Computed values

Compound & Space group & Method & Result \\
\hline
BSF & No. 11 & PET-MAD-S 1.6+D3(BJ) (machine-learned potential) & volume of the conventional unit cell (6 atoms) 90.61 Å³ \\
Zn$_2$SnGeP$_4$ & No. 82 & r2SCAN & unit cell volume 339.7 Å³; number of formula units Z 2 \\
NaAgIn$_2$S$_2$Te$_2$ & No. 5 & rMS-RPBEl & unit cell volume (Z = 2) 498.5 Å³ \\
Sn3Si2GeN8 & Cm & r2SCAN+D3(BJ) & unit-cell volume 304.7 Å³; number of formula units Z 2; volume per atom 10.88 Å³ \\